First-principles data

BiCuOSe (P4/nmm), at the r2SCAN geometry | LC-ωPBE | theoretical minimum direct band gap 5.41 eV